Simulation summary

crystal & space group & method & atomic volume [Å^3/atom] \\
\hline
Ga2 Pd1 Ru1 & Fm-3m & MACE-MPA-0 (machine-learned potential) & 14.1 \\
Li2VBr2Cl2 & Cmmm & r2SCAN+U & 21.3 \\
In5GaP5As & Pmm2 & PET-MAD-S 1.6 (machine-learned potential) & 25.2 \\
Si3As2S3 & Imm2 & r2SCAN+rVV10 & 21.5 \\
O6 Sc1 Ta1 V2 & R3 & r2SCAN+U & 11.3 \\
Mg3 O4 Sr1 & Cmmm & HSE06 & 11.3 \\
La6InGa5 & Immm & r2SCAN & 27.6 \\
CaMn(BO3)2 & R-3c & r2SCAN & 10.1 \\
K2 Li1 Pa1 S4 & P2/m & r2SCAN+rVV10 & 24.7 \\
As2 Cd1 Cu1 P2 Sr4 & Pm & PBEsol & 27.3 \\
Co4 Nb1 Ta4 W2 Zr1 & Amm2 & PBEsol & 15.0 \\
C3 Si1 Ti8 & R-3m & r2SCAN & 14.8 \\
β-InSe & P63/mmc & HSE06+D3 & 30.3 \\
Al1 B8 Nb1 Ti2 & P6/mmm & r2SCAN & 8.7 \\
monoclinic AlGaO3 & C2/m & LDA & 10.0 \\
As4 S9 Sr3 & Pna2₁ & r2SCAN & 24.6 \\